Compound  Symmetry  Method  Result
In$_{5}$AlN$_{6}$  P31m  DFT (PBE)  cell volume V (12 atoms) 180.2 Å³
In$_{5}$P$_{2}$AsSb$_{2}$  Imm2  PET-OMat-S (machine-learned potential)  cell volume V 616.4 Å³; number of atoms in the cell 20; volume per atom 30.82 Å³
palladium trifluoride  R$\bar{3}$c  PET-OMat-S (machine-learned potential)  cell volume V (hexagonal axes, 24 atoms) 330.2 Å³
AgTlSe$_{2}$  R$\bar{3}$m  DFT-LDA  cell volume V (hexagonal axes) 265.5 Å³; number of atoms in the cell 12
Mg$_{2}$PtCu$_{3}$  R$\bar{3}$m  DFT (r2SCAN)  cell volume V (hexagonal axes) 263.7 Å³; number of atoms in the cell 18
MgPbO$_{2}$  P4/nmm  r²SCAN+rVV10  cell volume V 141.5 Å³; number of atoms in the cell 8
PdAgO$_{2}$  R$\bar{3}$m  TM  cell volume V (hexagonal axes, 12 atoms) 160.2 Å³
hexagonal zirconium monophosphide  P6$_{3}$/mmc  DFT (PBEsol)  cell volume V (8 atoms) 144.7 Å³
AgMo$_{3}$O$_{6}$(PO$_{4}$)$_{2}$  P2$_{1}$/m  r²SCAN+U  cell volume V 513.6 Å³; number of atoms in the cell 40
chromium tetraphosphide  C2/c  r²SCAN+rVV10  cell volume V 307.2 Å³; number of atoms in the cell 20
BaPdPtSb$_{2}$  P4/nmm  DFT (r2SCAN)  cell volume V 244.1 Å³; number of formula units Z 2
Sn$_{3}$Te$_{4}$  R$\bar{3}$m  rVV10  cell volume V (hexagonal axes, 21 atoms) 707.8 Å³
barium iron tantalate  Fm$\bar{3}$m  PET-OMat-S (machine-learned potential)  cell volume V (Z = 4) 551.4 Å³; volume per atom 13.79 Å³
RhPt$_{3}$  Pmmn  MACE-MPA-0 (machine-learned potential)  cell volume V (8 atoms) 123.6 Å³
AgZn$_{2}$Ga  R3m  hybrid DFT (HSE06)  cell volume V (hexagonal axes) 197.9 Å³; number of atoms in the cell 12
Sr$_{2}$ZnIn  P4/mmm  DFT (r2SCAN)  cell volume V (4 atoms) 125.5 Å³
BeCaSSe  P3m1  DFT (r2SCAN)  cell volume V 93.50 Å³; number of atoms in the cell 4
V$_{2}$RhC  P6$_{3}$/mmc  DFT (r2SCAN)  cell volume V (Z = 2) 90.88 Å³
KIrTe$_{2}$  P$\bar{3}$m1  SevenNet-0 (machine-learned potential)  cell volume V 117.2 Å³; number of formula units Z 1
CaAg$_{2}$Ge$_{2}$  I4/mmm  TM  cell volume V 198.2 Å³; number of atoms in the cell 10
zinc-blende BP  F-43m  DFT (PBEsol)  cell volume V 92.41 Å³; number of formula units Z 4
La$_{8}$FeRh$_{2}$  C2/m  DFT (r2SCAN)  cell volume V 721.2 Å³; number of atoms in the cell 22
ordered Sb$_{2}$Te$_{0.5}$Se$_{0.5}$  P$\bar{3}$m1  DFT (PBE)  cell volume V 369.5 Å³; number of atoms in the cell 12
MgV$_{2}$Ga$_{4}$  I4/mmm  DFT (r2SCAN)  cell volume V 215.5 Å³; number of formula units Z 2